Computed values

cesium hexachloroantimonate (CsSbCl6) in R-3 by mBEEF → volume 32 Å^3/atom
magnesium selenate (MgSeO4) in Cmcm by DFT (r2SCAN) → hydrostatic pressure coefficient of the energy gap 24.7 meV/GPa, theoretical V(dE_g/dV) -1.56 eV, bulk modulus 63.2 GPa
BaCu2O2 in I41/amd by r²SCAN with spin–orbit coupling → hole-band spin splitting 0.00 meV, linear spin-splitting coefficient for holes 0.00 eV Å, conduction band spin-splitting energy 0.00 meV, SOC-induced spin-splitting parameter α (conduction band) 0.00 eV Å
F5OV2 in P1 by r²SCAN+U → formation energy from the elements -3.0 eV atom⁻¹
CsPaV2O7 in P4/mmm by hybrid DFT (HSE06) → theoretical VBM–CBM gap 2.2 eV
ordered ZnTe0.25Se0.75 in R3m by DFT (r2SCAN) (remark: signs depend on the cell's orientation) → nonlinear optical coefficient d33 35.6 pm/V, nonlinear optical coefficient d22 22.9 pm/V, nonlinear optical coefficient d31 -14.8 pm/V
glassy Al0.53Si0.42Ti0.05O1.735 by hybrid DFT (HSE06) (remark: a learned potential made the glass) → theoretical gap with tail states 4.896 eV
Ba2Cl8CsV in P2/m by r²SCAN+U+rVV10 shifted to the HSE06 gap → index of refraction at 9° to the a-axis for a wavelength of 589 nm 1.75, refractive index at 589 nm nearly normal to the ab plane 1.77, nb(589 nm) 1.77
BFeMn in C2/c by DFT (r2SCAN) → maximum magnetic moment on an individual atom 2.52 μ_B, magnetisation μ0M 0.00 T, magnitude of the spin polarization at the Fermi level 0.00 %, E(lowest non-FM order) − E(FM) -9 meV per magnetic atom
La5Pb3 in P63/mcm by DFT (r2SCAN) → volume scaling exponent of the magnetic moment 0.48, bulk modulus 45.5 GPa
zincblende Si0.5Ge0.5, C(Si)-C(Si) pair, ordered alloy structure by hybrid DFT (HSE06) (remark: C_Si–C_Si can rearrange into a lower defect; C_Si(0) can rearrange into a lower defect) → binding energy (positive if bound) for p-type limit, EF = Ev -0.18 eV, binding energy (positive if bound) for EF = Ev + Eg/2 -0.18 eV, binding energy (positive if bound) for n-type limit, EF = Ec -0.18 eV, binding energy (positive if bound) for neutral pair from neutral constituents -0.18 eV
Mn2P in I4/mcm, +3.6% shear strain between [001] and [110] by hybrid DFT (HSE06) → electronic DOS in a window of about ±0.2 eV centered on the Fermi energy 0.559 states/eV per atom, E(ε) − E(0) 1.328 meV atom⁻¹, σ_shear 4.341 GPa
2H-LiSe2Ta by DFT (PBEsol) → bulk modulus B 76 GPa
AuGdNd2O6 in P-1 by DFT (r2SCAN) → closest Au–O contact distance 2.00 Å, closest Nd–O contact distance 2.32 Å, closest Gd–O contact distance 2.33 Å
AsIn3P2 in Cc by r²SCAN+rVV10 → effective mass of electrons 0.06 m0
Bi2CuIrO8 in Cmmm by DFT (r2SCAN) → elastic constant C44 26.7 GPa, elastic constant C55 88.5 GPa, elastic constant C66 30.4 GPa